- monoclinic BeYCsF<sub>6</sub> (P2<sub>1</sub>/m): r²SCAN nearest neighbours (Be–F) 1.55 Å, nearest neighbours (Y–F) 2.26 Å, nearest neighbours (Cs–F) 2.96 Å
- orthorhombic Co<sub>7</sub>Mo (Pmmm): r²SCAN formation energy 0.09 eV per atom
- monoclinic Cr<sub>2</sub>Ga<sub>2</sub>NiMgO<sub>8</sub> (C2): r2SCAN+U density 5.33 g/cm³, energy above competing phases -1 meV/atom
- cubic Ni<sub>7</sub>Hf<sub>4</sub>Ge<sub>6</sub> (Im-3m): r²SCAN mean Bader basin volume (Hf) 13.2 Å³, mean Bader basin volume (Ni) 12.8 Å³, mean Bader basin volume (Ge) 16.6 Å³
- La2Ge3 (P-1): r²SCAN electrons per atom (filled shells, La 5d) 2.1, band centre from the Fermi level (filled shells, La 5d) -2.32 eV, electrons per atom (filled shells, La 4f) 0.2, band centre from the Fermi level (filled shells, La 4f) -1.49 eV, electrons per atom (filled shells, Ge 4s) 1.4, band centre from the Fermi level (filled shells, Ge 4s) -8.22 eV
- monoclinic Be<sub>2</sub>ZnSe<sub>3</sub> (Cc): r²SCAN shear modulus 46 GPa, Young's modulus 114 GPa
- A15 IrNb<sub>3</sub>, Li at the Nb position (Li<sub>Nb</sub>), 1 in 24: r2SCAN+rVV10 (remark: doubtful) substitution energy 1.64 eV
- wolframite-type scandium orthoniobate, F at the O position (F<sub>O</sub>), site 4g at 0.28 0.39 0.06: r2SCAN with HSE06 band edges (remark: further charges may be stable) transition level above valence band (+1/0) 4.29 eV, transition level below conduction band (+1/0) 0.84 eV
- gallium(III) antimonide-I, Si at the Sb position neighboring a missing Sb atom (Si<sub>Sb</sub>–v<sub>Sb</sub>): HSE (remark: Si_Sb–v_Sb can rearrange into a lower defect) transition level above valence band (+2/0) 0.09 eV, transition level below conduction band (+2/0) 0.67 eV
- tetragonal Ag<sub>2</sub>BaGe<sub>2</sub> (I4/mmm), Ga at the Ge position (Ga<sub>Ge</sub>), 25% Ga: r2SCAN+SOC density of states within about 0.4 eV of the Fermi level 0.367 states/eV per atom
- orthorhombic ZnMg<sub>14</sub>CaO<sub>16</sub> (Pmmm): r²SCAN electron density of states mass 0.37 m_e, effective density of conduction states at 300 K 5.6e+18 per cm³, distance to the next conduction band 2.20 eV, hole mass 1.3 m_e, hole density of states mass 2.6 m_e, effective density of valence states at 300 K 1.1e+20 per cm³
- monoclinic Sr<sub>2</sub>TiO<sub>9</sub>P<sub>2</sub> (Cc), La at the Sr position (La<sub>Sr</sub>), site 4a at 0 0.38 0.5, in the growth that favours it most: r2SCAN with HSE06 band edges (remark: further charges may be stable) formation energy with Fermi level at valence band top (charge +1) -3.38 eV, formation energy with Fermi level at valence band top (charge 0) 0.11 eV
- monoclinic BiSb<sub>3</sub>S<sub>6</sub> (P2<sub>1</sub>/m): r²SCAN calculated widest gap near the Fermi level 1.098 eV, calculated gap between filled and empty levels 1.098 eV
- orthorhombic Al<sub>2</sub>Ga<sub>2</sub>PAs<sub>3</sub> (Pmm2): AM05 (remark: doubtful: it includes the strain energy of another functional's geometry) formation energy -0.38 eV per atom
- tetragonal ScBi<sub>2</sub>LaO<sub>6</sub> (P4/mmm): r2SCAN+rVV10 formation energy -2.38 eV per atom
- tetragonal InNi<sub>7</sub>Ge<sub>2</sub> (I4/mmm): r²SCAN resistivity times mean free path along worst axis 18.6 ×10⁻¹⁶ Ω m²
- monoclinic Au<sub>2</sub>KCs<sub>3</sub>P<sub>2</sub> (Pm): HSE volume 34.2 Å³ per atom
- SiSH2 (Cm): rev-vdW-DF2 (remark: without LO-TO splitting) highest zone-center phonon 4262 cm⁻¹
- hexagonal Nb<sub>3</sub>Te<sub>4</sub> (P6<sub>3</sub>/m), at 300 K: r2SCAN+rVV10 median speed (heat carriers along the best direction) 1.7 km/s, median lifetime (heat carriers along the best direction) 13 ps
- orthorhombic Ga<sub>3</sub>Ni<sub>4</sub>Y<sub>2</sub> (021) surface (Cmce), no spin: r²SCAN work function 3.37 eV
- cubic FeMoTa<sub>6</sub> (Pm-3): r²SCAN magnetic moment 0.00 μB per atom
- triclinic NiTe<sub>4</sub>O<sub>12</sub> (P1): r2SCAN+U shifted to the HSE06 gap refractive index at long wavelengths 2.32, electronic permittivity 5.38, refractive index at 589 nm 2.68, birefringence at long wavelengths 0.178, birefringence at 589 nm 0.519, onset of direct absorption at 1 per μm 1.90 eV
- monoclinic Sn<sub>2</sub>CdPbSe<sub>4</sub> (Pm), Ga at the Sn position (Ga<sub>Sn</sub>) (site 2 of 2), 1 in 8: rVV10 lattice constant a 4.339 Å, lattice constant b 4.318 Å, lattice constant c 11.92 Å, mean distance from the doped site to its 6 nearest neighbours 3.017 Å, change in volume per atom -0.905 %
- trigonal IrRuMgBa<sub>3</sub>O<sub>9</sub> (P-3m1), XPS Ba 3d signal, reference: barium, in space group 229: r²SCAN binding energy from the valence band top 779.05 eV, binding energy shift -1.45 eV, initial state part of the shift -2.91 eV, screening part of the shift 1.46 eV
- tetragonal Ga<sub>9</sub>Ru<sub>5</sub>Ca<sub>2</sub> (I4/mmm): r²SCAN absorption of a small sphere in water (400 to 700 nm) 13 μm²/μm³, absorption of a small sphere in water (700 to 1350 nm) 4.0 μm²/μm³
- BaYAuTe2Se (Cmcm): HSE calculated band gap 1.33 eV
- tetragonal Pt<sub>7</sub>V (I4/mmm): r²SCAN magnetic moment 0.15 μB per atom
- CaAuGa (Pnma): r²SCAN quadrupole coupling size (Ga) 24.9 MHz, highest NQR line (Ga) 12.5 MHz
- a-Hf<sub>21.1</sub>La<sub>10.5</sub>Si<sub>3.5</sub>O<sub>64.9</sub>: r2SCAN+rVV10 (remark: a learned potential made the glass; this method failed its lab check; its conductivities tend to be low) Allen-Feldman thermal conductivity (100 K) 0.395 W/(m K), Allen-Feldman thermal conductivity (150 K) 0.529 W/(m K), Allen-Feldman thermal conductivity (200 K) 0.628 W/(m K), Allen-Feldman thermal conductivity (250 K) 0.698 W/(m K), Allen-Feldman thermal conductivity (400 K) 0.809 W/(m K), Allen-Feldman thermal conductivity (500 K) 0.843 W/(m K)
- amorphous Si88Zr12 oxynitride with 72% N: r2SCAN+rVV10 (remark: a learned potential made the glass) density 3.260 g/cm³, Young's modulus 185.867 GPa, mean coordination of the cations 4.211, mean bond length 1.790 Å, formation energy -1.589 eV/atom
- tetragonal Cu<sub>2</sub>Pd<sub>9</sub>Mg (P4/mmm): r²SCAN plasma frequency 5.41 eV, rms Fermi velocity 3.87 ×10⁵ m/s, resistivity times mean free path 8.16 ×10⁻¹⁶ Ω m², lowest plasma frequency 5.06 eV, highest plasma frequency 5.58 eV, resistivity times mean free path along best axis 7.76 ×10⁻¹⁶ Ω m²
- monteponite (cadmium monoxide), missing O atom (v<sub>O</sub>): r2SCAN with HSE06 band edges (remark: further charges may be stable; Its formation energy is below zero at every Fermi level, so either the crystal takes up this defect in bulk, or a competing phase that would limit it isn't listed) transition level above valence band (+2/+1) 0.87 eV, transition level below conduction band (+2/+1) 0.03 eV, transition level above valence band (+1/0) 0.89 eV, transition level below conduction band (+1/0) 0.01 eV